Calculated properties

Compound	Space group	System	Method	Remark	Result
anti-Ruddlesden-Popper Ba₄Sb₂O(101) surface	-	half a plane of BaO termination above Ba, from the bulk band edges	r2SCAN+rVV10	-	CBM depth below vacuum 1.48 eV
Pt₅In₂S₆	P2₁/c	-	r²SCAN	-	V/N 20.7 Å³/atom
In₃Ga₃STe₅	Cm	atomically thin sheet, 2 layers thick	rVV10	doubtful	surface IP 5.14 eV
MgPd₅As	P4/mmm	-	r²SCAN	-	PDOS(E_F) of palladium 4d orbitals per eV per atom of Pd 0.16; PDOS(E_F) of arsenic 4s orbitals per eV per atom of As 0.052; PDOS(E_F) of arsenic 4p orbitals per eV per atom of As 0.35
Mo₂P₃	P-6m2	-	GW (G₀W₀@PBEsol)	-	calculated band gap 0.00 eV
Tb₃Co₂Ge₃	Cmcm	wavelength: 633, thickness: 10	r²SCAN	-	CIELAB b* -1; chroma C* 2; planar-surface α_s 51 %; luminous transmittance in daylight (10 nm film) 32 %; width of the spectral range with hyperbolic behavior 0.00 eV; absolute reflectance anisotropy between polarizations at 633 nm 4 points
RbKZn2P2	P-3m1	-	GGA-PBEsol	-	lowest zone-center optical phonon frequency (negative if imaginary) 56.58 cm^-1
A15 V₃Ir	-	+1.5% strain applied along the [001] axis	SevenNet-0 (machine-learned potential)	-	lowest zone-center optical phonon frequency (negative if imaginary) 91.39 cm^-1